Within r2SCAN meta-GGA, rhombohedral ZnSiF6 (R-3, No. 148) is found to have a volume of the unit cell (hexagonal axes, Z = 3) of 265.0 Å³.
InGaSbAs (R3m) was studied in GGA-PBEsol, where its volume of the conventional unit cell (hexagonal axes) equals 1371 Å³, its number of atoms in the cell equals 48 and its volume per atom equals 28.56 Å³.
Within r2SCAN meta-GGA, orthorhombic ordered Hg0.5Cd0.5Se0.5Te0.5 (Pmm2, No. 25) is found to have a unit cell volume (4 atoms) of 129.1 Å³.
Within r2SCAN meta-GGA, monoclinic La3CS2 (C2/c, No. 15) is found to have a volume of the unit cell (24 atoms) of 585.1 Å³.
Within r2SCAN meta-GGA, orthorhombic Sc3GeB (Cmmm, No. 65) is found to have a cell volume of 352.8 Å³, a number of formula units Z of 4 and a volume per atom of 17.64 Å³.
monoclinic IrV2O7 (P21/m, No. 11) was studied in r2SCAN+rVV10, where its conventional cell volume equals 223.2 Å³ and its number of atoms in the cell equals 20.
Within DFT-LDA, cubic ScTa3C4 (Pm-3m, No. 221) is found to have a unit cell volume (Z = 1) of 86.80 Å³.
trigonal LaCu2AlSe4 (P3121, No. 152) was studied in r2SCAN meta-GGA, where its unit-cell volume equals 557.8 Å³ and its number of atoms in the cell equals 24.
Within GGA-PBEsol, simple cubic BaBiO3 is found to have a cell volume V (5 atoms) of 83.07 Å³.
Within SevenNet-0 (machine-learned potential), orthorhombic RhCuAg4 (Pmmm, No. 47) is found to have a conventional cell volume of 98.49 Å³, a number of formula units Z of 1 and a volume per atom of 16.42 Å³.
Within r2SCAN meta-GGA, orthorhombic HgAsP (I212121, No. 24) is found to have a cell volume of 290.3 Å³ and a number of atoms in the cell of 12.
Within r2SCAN meta-GGA, LuSF (P4/nmm) is found to have a conventional cell volume of 91.86 Å³ and a number of formula units Z of 2.